Computed values

[PBEsol] Nb-Pt compound Nb₇Pt (P4/mmm, no. 123) (remark: without LO-TO splitting): highest optical phonon frequency at Γ = 249 cm-1
[r2SCAN] strontium gallium titanium oxide SrGa₂TiO₆ (C2/c, no. 15): ΔH_f = -2.7 eV/atom
[r2SCAN] Mg-Zn-Ga compound Mg₆ZnGa (I4/mmm, no. 139): interband contribution to ε_2 at 0.5 eV = 85, interband contribution to ε_2 at 0.75 eV = 71, interband contribution to ε_2 at 1 eV = 66, interband contribution to ε_2 at 1.25 eV = 51, interband contribution to ε_2 at 1.5 eV = 27, interband contribution to ε_2 at 2 eV = 13
[r2SCAN] Sr-Ca-Pd-Ga compound SrCaPd₂Ga₂ (P-3m1, no. 164), at the lattice parameters of SrCaAu₂Ga₂: lowest zone-center optical phonon frequency (negative if imaginary) = 56.92 cm-1
[HSE12s] Hf-Zr-Ta-Ti compound Hf₂ZrTaTi₈ (C2/m, no. 12): electronic DOS in a window of about ±0.4 eV centered on the Fermi energy = 0.821 states/eV per atom, formation energy referenced to the Immm phases of HfZrTi₄ and HfTaTi₄ = 5.381 meV/atom
[r2SCAN] Li4Sr3As2P2 (Immm): shortest P–P distance = 2.28 Å, distance between the nearest lithium and arsenic atoms = 2.67 Å, distance between the nearest strontium and arsenic atoms = 3.13 Å, distance between the nearest lithium and strontium atoms = 3.14 Å
[r2SCAN] Sr2TiO3F2 (P4/nmm), at 300 K: 3rd-order/2nd-order force ratio in percent for thermal displacements with classical statistics = 16, four-phonon percentage of the total scattering rate of heat-carrying phonons = 14, coherence contribution to lattice thermal conductivity in percent = 14
[r2SCAN+rVV10 with HSE06 band edges] Lu(10-10) (P6₃/mmc) on an IrF₃(01-12) (R-3c) substrate (remark: this method failed a lab check: a barrier's change between two metals on one substrate): n-type Schottky barrier = 2.36 eV, p-type Schottky barrier = 0.87 eV
[PET-OMAD-S (machine-learned potential)] potassium rhodium selenide KRhSe₂ (R3m, no. 160), -1.5% (0001) biaxial strain: volume = 22 Å^3/atom
[r2SCAN] CuAlSiSe4 (I-4): mean atoms-in-molecules (AIM) charge on Cu = 0.43 e, mean atoms-in-molecules (AIM) charge on Al = 2.20 e, mean atoms-in-molecules (AIM) charge on Si = 2.17 e, mean atoms-in-molecules (AIM) charge on Se = -1.20 e
[r2SCAN] MnAuGa (P-6m2): D(E_F) with spin-orbit interaction = 0.33 per eV per atom
[r2SCAN+rVV10 with HSE06 band edges] monolayer PtTeSe stacked on monolayer MoₓW₁₋ₓTe₂ (x = 0.75): conduction band offset E_c(PtTeSe) − E_c(Mo₀.₇₅W₀.₂₅Te₂) = -0.593 eV